When SnPtS2Te2 (No. 10) is calculated with rev-vdW-DF2, the unit cell volume (Z = 1) is 150.0 Å³.
We ran PET-OMat-S (machine-learned potential) on LaMgBN (P4/nmm) and found that its conventional cell volume (8 atoms) is 126.9 Å³.
When TiW2O7 (No. 4) is calculated with r2SCAN+U+rVV10, the conventional cell volume is 453.2 Å³ and the number of formula units Z is 4.
When ZrTiSi2 (No. 31) is calculated with PBE, the unit cell volume is 130.7 Å³, the number of atoms in the cell is 8 and the volume per atom is 16.34 Å³.
When Cs2HgBr4 (No. 14) is calculated with r2SCAN+rVV10, the unit cell volume is 1096 Å³, the number of atoms in the cell is 28 and the volume per atom is 39.16 Å³.
We ran r²SCAN on MgNd2CoCd (P4/mmm) (remark: doubtful: the cell isn't fully relaxed) and found that its cell volume V is 133.3 Å³ and its number of formula units Z is 1.
We ran PET-MAD-S 1.6 (machine-learned potential) on HfTi2Mg (No. 123) and found that its unit cell volume is 77.98 Å³ and its number of formula units Z is 1.
We ran r²SCAN on CoNi2Cu (No. 225) and found that its volume of the unit cell (Z = 4) is 175.5 Å³ and its volume per atom is 10.97 Å³.
We ran r2SCAN+D4 on BiAlWO6 (No. 143) and found that its unit cell volume is 111.2 Å³ and its number of atoms in the cell is 9.
When WFe3Si2 (No. 123) is calculated with HSE06, the unit cell volume is 65.20 Å³ and the number of formula units Z is 1.
We ran r2SCAN+D3(BJ) on Ca3SrTa2O9 (No. 176) and found that its conventional cell volume (30 atoms) is 437.6 Å³ and its volume per atom is 14.59 Å³.
We ran r²SCAN on La2IrO6 (No. 14) and found that its conventional cell volume is 264.1 Å³ and its number of formula units Z is 2.
When Ti2Sn (No. 194) is calculated with OFR2, the cell volume is 107.2 Å³ and the number of atoms in the cell is 6.
We ran r²SCAN on KGa2VO6 (No. 15) and found that its unit-cell volume is 577.2 Å³ and its number of formula units Z is 4.
When Ca2RhAgC (P4/mmm) is calculated with r²SCAN, the unit cell volume is 100.8 Å³ and the number of formula units Z is 1.
We ran MACE-MPA-0 (machine-learned potential) on ZrTi2N3 (P-62c) and found that its unit cell volume is 139.0 Å³ and its number of formula units Z is 2.
When Fe6BSiGe (P-6) is calculated with HISS, the volume of the conventional unit cell (Z = 1) is 102.8 Å³.
When Mg2Zr2Hg (I4/mmm) is calculated with HSE06, the unit cell volume is 218.3 Å³ and the number of atoms in the cell is 10.
We ran r²SCAN on Ba3Ca4H12Cl2 (No. 174) and found that its conventional cell volume (21 atoms) is 333.1 Å³.
When HgInAlTe4 (I-4) is calculated with HSE06+D3, the conventional cell volume (Z = 2) is 451.2 Å³ and the volume per atom is 32.23 Å³.
We ran r²SCAN on TaSi (No. 63) and found that its unit cell volume (8 atoms) is 120.8 Å³ and its volume per atom is 15.10 Å³.
When Os2Be7Si2B (No. 160) is calculated with r²SCAN, the unit cell volume (hexagonal axes) is 324.0 Å³ and the number of formula units Z is 3.
We ran r²SCAN on Rb2CdNiF6 (No. 225) (remark: not the ground state) and found that its conventional cell volume (40 atoms) is 606.1 Å³.
We ran MACE-MPA-0 (machine-learned potential) on Ba2FeCd (No. 160) and found that its cell volume (hexagonal axes) is 502.5 Å³, its number of atoms in the cell is 12 and its volume per atom is 41.87 Å³.